First-principles data

| Formula | Space group | System | experiment | Functional | Remark | Result |
|---|---|---|---|---|---|---|
| Fe9O10 | P-1 | - | - | r²SCAN+U | - | lattice vibrational entropy at 50 K 17 J/(mol K); lattice vibrational entropy at 100 K 84 J/(mol K); lattice vibrational entropy at 200 K 251 J/(mol K); lattice vibrational entropy at 298 K 395 J/(mol K); lattice vibrational entropy at 600 K 692 J/(mol K); lattice vibrational entropy at 1000 K 927 J/(mol K) |
| Zr3Ru4Zn | P4/mmm, tetragonal | - | - | r²SCAN | - | E_above_hull 22 meV/atom; atomisation energy per atom 6.02 eV/atom; total density of states (TDOS) at EF 0.39 per eV per atom; γ_band 7.44 mJ/(mol K²); mass density 9.45 g/cm³ |
| RhCo2 | P4/nmm | (100) surface, 5.2 Å film | - | PBEsol+DMFT | - | γel 75.75 mJ/(mol K²) |
| IrCo2Pd2 | P4/n | - | - | PBEsol+DMFT | - | γel 44.845 mJ/(mol K²) |
| Co6GeB2 | Immm, orthorhombic | - | - | r²SCAN | - | E_above_hull 64 meV/atom; atomisation energy per atom 5.04 eV/atom; total density of states (TDOS) at EF 0.69 per eV per atom; γ_band 14.58 mJ/(mol K²); mass density 8.59 g/cm³ |
| Li2CrO3 | C2/m, monoclinic | - | - | r²SCAN+U, quasi-harmonic to first order, at constant pressure, with the electrons' part, if any | - | CP (r²SCAN+U, T = 300 K) 114.0 J/(mol K) |
| TaNiRuPt | Pmmm, orthorhombic | - | - | r²SCAN | - | E_above_hull 12 meV/atom; atomisation energy per atom 6.65 eV/atom; total density of states (TDOS) at EF 0.37 per eV per atom; γ_band 3.48 mJ/(mol K²); mass density 15.8 g/cm³; SOC-corrected formation energy -0.509 eV/atom |
| SrAuZn2Al | I4mm, tetragonal | - | - | r²SCAN | - | E_above_hull 64 meV/atom; atomisation energy per atom 2.77 eV/atom; total density of states (TDOS) at EF 0.47 per eV per atom; γ_band 5.55 mJ/(mol K²); mass density 6.98 g/cm³; SOC-corrected formation energy -0.432 eV/atom |
| amorphous Hf41Al39Si20 oxynitride with 45% N | - | - | - | r²SCAN+rVV10 | a learned potential made the glass | vibrational contribution to the entropy at 300 K 1.92 k_B per atom; zero-point energy (ZPE) 84.8 meV/atom |
| VAl | Cmmm, orthorhombic | - | - | r²SCAN | - | lowest zone-center optical phonon frequency (negative if imaginary) 236.1 cm^-1; directionally averaged linear coefficient of thermal expansion (CTE) at 300 K 8.390 10⁻⁶/K; overall Grueneisen parameter (T = 300 K) 1.489; Cp (300 K) 44.64 J/(mol K); S at 298.15 K 44.34 J/(mol K) |
| Sc6NiTe2 | P-62m, hexagonal | - | - | r²SCAN | - | constant-volume heat capacity at 50 K 67.5 J/(mol K); constant-volume heat capacity at 100 K 150.3 J/(mol K); constant-volume heat capacity at 200 K 200.7 J/(mol K); constant-volume heat capacity at 298 K 213.3 J/(mol K); constant-volume heat capacity at 600 K 221.4 J/(mol K); constant-volume heat capacity at 1000 K 223.2 J/(mol K) |
| TiCo4Ge3 | I4/mmm, tetragonal | ε_biax = +2.4% in the (001) plane, all other strains zero | - | PBEsol+DMFT | - | γel 55.000 mJ/(mol K²) |
| cesium perchlorate (CsClO4) | Pnma, orthorhombic | - | standard entropy = 175.1 J/(mol K) (298 K) | a learned potential, harmonic, on a structure that the potential relaxed and DFT didn't | - | upper edge divided by lower edge of the lowest-frequency gap in the phonon spectrum computed with a machine-learning force field (1 without a gap) 3.3; zero-point energy from a machine-learned potential 81.7 meV/atom; vibrational entropy at 298 K from a machine-learning potential 168.6 J/(mol K) |
| Sr2NiCuP2 | P-6m2, hexagonal | - | - | PBEsol+DMFT | - | γel 5.430 mJ/(mol K²) |
| AgBiCu2F8 | I422, tetragonal | - | - | r²SCAN | - | lattice vibrational entropy at 50 K 42 J/(mol K); lattice vibrational entropy at 100 K 119 J/(mol K); lattice vibrational entropy at 200 K 253 J/(mol K); lattice vibrational entropy at 298 K 353 J/(mol K); lattice vibrational entropy at 600 K 548 J/(mol K); lattice vibrational entropy at 1000 K 698 J/(mol K) |
| CaGe2NbO7 | C2, monoclinic | - | - | r²SCAN | - | lattice vibrational entropy at 50 K 15 J/(mol K); lattice vibrational entropy at 100 K 56 J/(mol K); lattice vibrational entropy at 200 K 142 J/(mol K); lattice vibrational entropy at 298 K 216 J/(mol K); lattice vibrational entropy at 600 K 376 J/(mol K); lattice vibrational entropy at 1000 K 508 J/(mol K) |
| BaAg2 | P6/mmm, hexagonal | - | - | r²SCAN | - | E_above_hull 0.0 meV/atom; atomisation energy per atom 2.88 eV/atom; total density of states (TDOS) at EF 0.34 per eV per atom; γ_band 2.37 mJ/(mol K²); mass density 6.57 g/cm³ |
| sodium dichromate (Na2Cr2O7) | P-1, triclinic | - | standard entropy = 277 J/(mol K) (298 K) | r²SCAN | - | lattice vibrational entropy at 50 K 32 J/(mol K); lattice vibrational entropy at 100 K 90 J/(mol K); lattice vibrational entropy at 200 K 189 J/(mol K); lattice vibrational entropy at 298 K 264 J/(mol K); lattice vibrational entropy at 600 K 422 J/(mol K); lattice vibrational entropy at 1000 K 553 J/(mol K) |
| Ti2RhAl3 | P63/mmc | - | - | r²SCAN | - | E_above_hull 39 meV/atom; atomisation energy per atom 4.95 eV/atom; total density of states (TDOS) at EF 0.44 per eV per atom; γ_band 6.24 mJ/(mol K²); mass density 4.99 g/cm³ |
| CsCl-type IrAl | - | - | - | r²SCAN | - | heat capacity at constant pressure (T = 300 K) 45.4 J/(mol K); gravimetric heat capacity (T = 300 K) 0.207 J g⁻¹ K⁻¹; electronic specific heat Cel 0.4 J/(mol K) |
| Ta6Mo5Au | Immm | - | - | r²SCAN | - | E_above_hull 16 meV/atom; atomisation energy per atom 6.79 eV/atom; total density of states (TDOS) at EF 0.49 per eV per atom; γ_band 13.9 mJ/(mol K²); mass density 14.53 g/cm³; SOC-corrected formation energy -0.194 eV/atom |
| Sr2Zn4AlSi3 | P-4m2, tetragonal | - | - | r²SCAN | - | E_above_hull 17 meV/atom; atomisation energy per atom 3.05 eV/atom; total density of states (TDOS) at EF 0.21 per eV per atom; γ_band 5.1 mJ/(mol K²); mass density 4.73 g/cm³ |
| defect chalcopyrite zinc gallium selenide (ZnGa2Se4) | - | - | - | r²SCAN | - | lattice vibrational entropy at 50 K 31.5 J/(mol K); lattice vibrational entropy at 100 K 90.3 J/(mol K); lattice vibrational entropy at 200 K 184.8 J/(mol K); lattice vibrational entropy at 298 K 248.5 J/(mol K); lattice vibrational entropy at 600 K 366.8 J/(mol K); lattice vibrational entropy at 1000 K 455.7 J/(mol K) |
| Hf2Zr3Zn | P4/mmm | - | - | r²SCAN | - | E_above_hull 57 meV/atom; atomisation energy per atom 5.28 eV/atom; total density of states (TDOS) at EF 1.23 per eV per atom; γ_band 17.46 mJ/(mol K²); mass density 8.95 g/cm³; SOC-corrected formation energy -0.070 eV/atom |